First-principles data

Task: estimate the r²SCAN+rVV10 result for MgCa3Se4 (Pm-3m, No. 221).
Answer: conventional cell volume (8 atoms) 196.6 Å³

Task: estimate the DFT-r2SCAN result for Fe2Cu2Sr3O5S2 (I4/mmm, No. 139).
Answer: unit cell volume 402.9 Å³ and number of formula units Z 2

Q: What does DFT-r2SCAN give for Mo5Ta (P2/m, No. 10)?
A: The unit cell volume (6 atoms) is 95.83 Å³.

Task: estimate the MACE-MPA-0 (machine-learned potential) result for ZnRhSr2 (R3m, No. 160).
Answer: cell volume (hexagonal axes, Z = 3) 395.3 Å³

Q: What does DFT (LDA) give for CrS2 (Fd-3m, No. 227)?
A: The cell volume V is 778.2 Å³ and the number of atoms in the cell is 48.

Task: estimate the PBE+D3 result for GaInO2 (R3m, No. 160).
Answer: unit cell volume (hexagonal axes) 184.6 Å³ and number of formula units Z 3

Q: What does DFT-r2SCAN give for FeCeSi2 (Cmcm, No. 63)?
A: The cell volume (16 atoms) is 268.2 Å³ and the volume per atom is 16.76 Å³.

Task: estimate the DFT-r2SCAN result for HgAg2Sc3 (P4/mmm, No. 123).
Answer: volume of the conventional unit cell (6 atoms) 122.4 Å³